DFT results

Compound & Space group & Method & Sizes of the largest moments within atomic spheres (Mn) [μB] \\
\hline
BaSr$_{2}$MnO$_{5}$ & I4/mcm, #140 & HSE06 & 2.33 \\